Computed values

Crystal & Symmetry & Method & Result \\
\hline
MgMoN2 & P63/mmc & BEEF-vdW & cell volume V (Z = 2) 78.82 Å³ \\
cementite (CFe3) & Pnma, orthorhombic & r²SCAN & unit cell volume 154.2 Å³; number of atoms in the cell 16 \\
rhombohedral Mn5Ni3O12 & R3, rhombohedral & r2SCAN+U & volume of the unit cell (hexagonal axes, Z = 3) 582.0 Å³; volume per atom 9.700 Å³ \\
trigonal Cl6CsLiSn & P312, trigonal & OFR2 & unit cell volume 277.6 Å³; number of atoms in the cell 9; volume per atom 30.85 Å³ \\